MgCd2ZnSSe3 [Pm]; r2SCAN+SOC; electron effective mass 0.15 m_e
CsLi2PuBr6 [R3]; r2SCAN+rVV10; electron effective mass 46.00 m_e
Li7TaO6 [R3], +0.5% biaxial strain in the (10-10) plane; r²SCAN (remark: doubtful); electron effective mass 2.65 m_e
monoclinic C$_8$H$_4$N$_2$ [P2$_1$/c], pressurized to 1.5 GPa; non-SCC DFTB+LJ (tight binding) (remark: doubtful); electron effective mass 7.46 m_e
triclinic CuSnF$_6$ [P-1]; r²SCAN; electron effective mass 16.00 m_e
BaZn3Sn4O12 [Im-3]; r²SCAN; electron effective mass 0.24 m_e
monoclinic AlAsSe [P2$_1$/m]; DFT-LDA; electron effective mass 0.27 m_e
rhombohedral Ca$_2$LaTaO$_6$ [R-3]; r2SCAN+D3(BJ)-ATM; electron effective mass 0.78 m_e